Simulation summary

Calculations on Pm₆HgSe₄ (Cmcm, #63) with r²SCAN, with independent particles yield an optical constant k of the film at 365 nm of 1.34 and a 365 nm refractive index (RI) of the film of 1.72.
With r²SCAN, with independent particles, we obtain for Sc₂MgZn₃ (P3̄m1, #164) an optical constant k of the film at 365 nm of 2.69 and a 365 nm refractive index (RI) of the film of 2.37.
Calculations on NbNiP (Pnma, #62) with r²SCAN+rVV10, with independent particles yield an optical constant k of the film at 365 nm of 2.50 and a 365 nm refractive index (RI) of the film of 3.03.
Calculations on MgBe₂As₂ (P3̄m1, #164) with r²SCAN with the gap of HSE06, with independent particles yield an optical constant k of the film at 365 nm of 0.05 and a 365 nm refractive index (RI) of the film of 4.30.
With r²SCAN, with independent particles, we obtain for 2H-NbSe2 (P63/mmc) an optical constant k of the film at 365 nm of 1.11 and a 365 nm refractive index (RI) of the film of 3.27.
With r²SCAN, with independent particles, we obtain for Sr₂PdGa (R3m, #160) an optical constant k of the film at 365 nm of 1.59 and a 365 nm refractive index (RI) of the film of 1.26.
Calculations on NaCaLa₆Al₁₂Th₈Si₁₂O₂₀ (R3̄m, #166) with r²SCAN, with independent particles yield an optical constant k of the film at 365 nm of 2.22 and a 365 nm refractive index (RI) of the film of 3.13.
With r²SCAN+U with the gap of HSE06, with independent particles, we obtain for Cu₂WO₅ (C2/m, #12) an optical constant k of the film at 365 nm of 0.04 and a 365 nm refractive index (RI) of the film of 2.26.